Computed values

Within r2SCAN, Sn4Ga4In3 [Amm2, orthorhombic] is found to have a unscreened plasma energy of free electrons of 6.47 eV, a least unscreened plasma energy over polarisations of 5.57 eV, a lowest plasmon of 12.64 eV, a plasmonic quality −ε1/ε2 at 633 nm of 1.9, a sunlight absorbed by an opaque piece of 12 % and a daylight through a 10 nm film of 11 %.
ordered ZnGa1.75Al0.25 [P-3m1, trigonal] was studied in r2SCAN, where its unscreened plasma energy of free electrons equals 9.30 eV, its least unscreened plasma energy over polarisations equals 6.54 eV, its lowest plasmon equals 13.57 eV, its plasmonic quality −ε1/ε2 at 633 nm equals 0.88, its sunlight absorbed by an opaque piece equals 15 % and its daylight through a 10 nm film equals 8 %.
Within r2SCAN, Rh5Ba2B4 [Fmmm, orthorhombic] is found to have a unscreened plasma energy of free electrons of 2.99 eV, a least unscreened plasma energy over polarisations of 2.48 eV, a lowest plasmon of 12.74 eV, a sunlight absorbed by an opaque piece of 50 %, a daylight through a 10 nm film of 31 % and a width of hyperbolic range of 0.00 eV.
Within r2SCAN, B2 IrTm is found to have a unscreened plasma energy of free electrons of 4.43 eV, a lowest plasmon of 11.98 eV, a plasmonic quality −ε1/ε2 at 633 nm of 1.1, a sunlight absorbed by an opaque piece of 34 %, a daylight through a 10 nm film of 45 % and a mean interband ε2 from 800 to 2500 nm of 55.
Sn3Zn5Sr2 [P4mm, tetragonal] was studied in r2SCAN, where its unscreened plasma energy of free electrons equals 4.21 eV, its least unscreened plasma energy over polarisations equals 2.35 eV, its lowest plasmon equals 12.13 eV, its sunlight absorbed by an opaque piece equals 43 %, its daylight through a 10 nm film equals 19 % and its width of hyperbolic range equals 0.08 eV.
IrRh2MnO8 [Cmmm, orthorhombic] was studied in r²SCAN+U, where its unscreened plasma energy of free electrons equals 1.96 eV, its least unscreened plasma energy over polarisations equals 1.83 eV, its lowest plasmon equals 9.58 eV, its sunlight absorbed by an opaque piece equals 65 %, its daylight through a 10 nm film equals 54 % and its width of hyperbolic range equals 0.00 eV.
Within r2SCAN, SrPd2Sn [R-3m] is found to have a unscreened plasma energy of free electrons of 6.16 eV, a least unscreened plasma energy over polarisations of 2.91 eV, a lowest plasmon of 10.15 eV, a plasmonic quality −ε1/ε2 at 633 nm of 0.62, a sunlight absorbed by an opaque piece of 38 % and a daylight through a 10 nm film of 54 %.
Within r²SCAN+rVV10, AgSbTe [C2/m, monoclinic] is found to have a unscreened plasma energy of free electrons of 2.20 eV, a least unscreened plasma energy over polarisations of 1.41 eV, a lowest plasmon of 14.03 eV, a sunlight absorbed by an opaque piece of 52 %, a daylight through a 10 nm film of 18 % and a width of hyperbolic range of 0.00 eV.
Zn2CuSr2 [C2/m, monoclinic] was studied in r2SCAN, where its unscreened plasma energy of free electrons equals 3.31 eV, its least unscreened plasma energy over polarisations equals 2.54 eV, its plasmonic quality −ε1/ε2 at 633 nm equals 1.1, its sunlight absorbed by an opaque piece equals 29 %, its daylight through a 10 nm film equals 44 % and its mean interband ε2 from 800 to 2500 nm equals 41.
Y2B3C2 [Cmmm, orthorhombic] was studied in r2SCAN, where its unscreened plasma energy of free electrons equals 4.73 eV, its least unscreened plasma energy over polarisations equals 4.11 eV, its lowest plasmon equals 15.84 eV, its sunlight absorbed by an opaque piece equals 53 %, its daylight through a 10 nm film equals 51 % and its width of hyperbolic range equals 0.00 eV.
Sc4Ni2RhCu [R-3m] was studied in r2SCAN, where its unscreened plasma energy of free electrons equals 5.02 eV, its least unscreened plasma energy over polarisations equals 4.97 eV, its lowest plasmon equals 13.09 eV, its plasmonic quality −ε1/ε2 at 633 nm equals 0.41, its sunlight absorbed by an opaque piece equals 40 % and its daylight through a 10 nm film equals 47 %.
ZnTa [P4/mmm, tetragonal] was studied in r2SCAN, where its unscreened plasma energy of free electrons equals 3.90 eV, its least unscreened plasma energy over polarisations equals 3.38 eV, its lowest plasmon equals 18.62 eV, its sunlight absorbed by an opaque piece equals 45 %, its daylight through a 10 nm film equals 23 % and its width of hyperbolic range equals 0.00 eV.
Sc3Cu2Zn4 [C2/m] was studied in r2SCAN, where its unscreened plasma energy of free electrons equals 4.21 eV, its least unscreened plasma energy over polarisations equals 3.29 eV, its lowest plasmon equals 13.55 eV, its plasmonic quality −ε1/ε2 at 633 nm equals 0.67, its sunlight absorbed by an opaque piece equals 37 % and its daylight through a 10 nm film equals 40 %.
Within r2SCAN, Ga2IrRu [P4/mmm, tetragonal] is found to have a unscreened plasma energy of free electrons of 6.38 eV, a least unscreened plasma energy over polarisations of 6.17 eV, a lowest plasmon of 19.76 eV, a sunlight absorbed by an opaque piece of 43 %, a daylight through a 10 nm film of 37 % and a width of hyperbolic range of 0.00 eV.
Within r2SCAN, Ru2LaSi2 [I4/mmm, tetragonal] is found to have a unscreened plasma energy of free electrons of 4.18 eV, a least unscreened plasma energy over polarisations of 3.39 eV, a sunlight absorbed by an opaque piece of 50 %, a daylight through a 10 nm film of 28 % and a mean interband ε2 from 800 to 2500 nm of 19.
Within r2SCAN, Sr2Mg3Pd2 [C2/m] is found to have a unscreened plasma energy of free electrons of 4.24 eV, a least unscreened plasma energy over polarisations of 3.87 eV, a lowest plasmon of 7.22 eV, a plasmonic quality −ε1/ε2 at 633 nm of 1.4, a sunlight absorbed by an opaque piece of 30 % and a daylight through a 10 nm film of 48 %.
ZrTa2C2 [Immm] was studied in r2SCAN, where its unscreened plasma energy of free electrons equals 4.44 eV, its least unscreened plasma energy over polarisations equals 3.19 eV, its lowest plasmon equals 21.78 eV, its sunlight absorbed by an opaque piece equals 48 %, its daylight through a 10 nm film equals 26 % and its width of hyperbolic range equals 0.00 eV.
Within r2SCAN, NbAuZn4 [P6/mmm] is found to have a unscreened plasma energy of free electrons of 4.60 eV, a least unscreened plasma energy over polarisations of 3.91 eV, a lowest plasmon of 14.69 eV, a sunlight absorbed by an opaque piece of 49 %, a daylight through a 10 nm film of 34 % and a width of hyperbolic range of 0.00 eV.
Ir2TiZr2 [Immm, orthorhombic] was studied in r2SCAN, where its unscreened plasma energy of free electrons equals 3.78 eV, its least unscreened plasma energy over polarisations equals 3.69 eV, its lowest plasmon equals 15.16 eV, its sunlight absorbed by an opaque piece equals 42 %, its daylight through a 10 nm film equals 19 % and its width of hyperbolic range equals 0.00 eV.
Pd3YCa2 [Cmmm, orthorhombic] was studied in r2SCAN, where its unscreened plasma energy of free electrons equals 4.92 eV, its least unscreened plasma energy over polarisations equals 4.78 eV, its lowest plasmon equals 9.96 eV, its plasmonic quality −ε1/ε2 at 633 nm equals 1.2, its sunlight absorbed by an opaque piece equals 34 % and its daylight through a 10 nm film equals 48 %.
Within r2SCAN, V4Cr3Al [P4/mmm] is found to have a unscreened plasma energy of free electrons of 3.57 eV, a least unscreened plasma energy over polarisations of 3.48 eV, a lowest plasmon of 18.20 eV, a sunlight absorbed by an opaque piece of 43 %, a daylight through a 10 nm film of 14 % and a width of hyperbolic range of 0.00 eV.
Zn6AgCu [Pmm2, orthorhombic] was studied in r2SCAN, where its unscreened plasma energy of free electrons equals 8.31 eV, its least unscreened plasma energy over polarisations equals 7.81 eV, its lowest plasmon equals 11.78 eV, its sunlight absorbed by an opaque piece equals 25 %, its daylight through a 10 nm film equals 14 % and its width of hyperbolic range equals 0.00 eV.
Within r2SCAN, Cu2PdNi [P4/mmm, tetragonal] is found to have a unscreened plasma energy of free electrons of 4.51 eV, a least unscreened plasma energy over polarisations of 4.45 eV, a plasmonic quality −ε1/ε2 at 633 nm of 0.64, a sunlight absorbed by an opaque piece of 32 %, a daylight through a 10 nm film of 25 % and a width of hyperbolic range of 0.00 eV.
Al3Zn3Zr2 [Pmmm, orthorhombic] was studied in r2SCAN, where its unscreened plasma energy of free electrons equals 5.13 eV, its least unscreened plasma energy over polarisations equals 4.75 eV, its lowest plasmon equals 15.72 eV, its sunlight absorbed by an opaque piece equals 48 %, its daylight through a 10 nm film equals 22 % and its width of hyperbolic range equals 0.00 eV.